Computed values

Mn24Fe5 [Fmm2]; DFT-r2SCAN; E_hull: 120 meV/atom; cohesive energy (E_coh): 3.36 eV per atom; electronic DOS g(EF): 0.82 per eV per atom; bare linear specific-heat coefficient γb: 56.0 mJ/(mol K²); calculated density: 6.69 g/cm3
ZnInGaSn [F4̄3m]; DFT-r2SCAN; E_hull: 205 meV/atom; cohesive energy (E_coh): 2.29 eV per atom; electronic DOS g(EF): 0.42 per eV per atom; bare linear specific-heat coefficient γb: 3.96 mJ/(mol K²); calculated density: 6.98 g/cm3; formation energy with SOC: 0.203 eV per atom